First-principles data

Within r2SCAN meta-GGA, U3Cu3Sn4 (I-43d) is found to have a total spin moment of 0.00 μB per formula unit.
Within DFT (PBE), PbGaBaH (P3m1, No. 156) is found to have a total spin moment of 0.00 μB per formula unit.
Sn5Rh2MnRb3O16 (P-1, No. 2) was studied in r2SCAN meta-GGA, where its total spin moment equals 0.00 μB per formula unit.
Within r2SCAN meta-GGA, Gd2W3O12 (Pbcn) (remark: the magnetic order is undecided) is found to have a total spin moment of 0.00 μB per formula unit.
SbFeO3 (P4mm, No. 99) was studied in PBE+rVV10L+U (remark: not the ground state), where its total spin moment equals 5.00 μB per formula unit.
Within DFT (PBE), L12 Fe3Pt (Pm-3m, No. 221) is found to have a total spin moment of 8.42 μB per formula unit.
Mg5CuO6 (C2/m, No. 12) was studied in r2SCAN meta-GGA, where its total spin moment equals 0.00 μB per formula unit.
FeGa2AsS3 (Cm, No. 8) was studied in r2SCAN meta-GGA (remark: not the ground state), where its total spin moment equals 4.98 μB per formula unit.
Zr6C2O (Pnnm, No. 58) was studied in r2SCAN meta-GGA, where its total spin moment equals 0.00 μB per formula unit.
Within r2SCAN+U, VSiO4 (I41md, No. 109) (remark: the magnetic order is undecided) is found to have a total spin moment of 1.00 μB per formula unit.
Within r2SCANh, YSbTe (Pnma, No. 62) is found to have a total spin moment of 0.00 μB per formula unit.
Within r2SCAN meta-GGA, Sc9Al4N6 (Cmcm) is found to have a total spin moment of 0.00 μB per formula unit.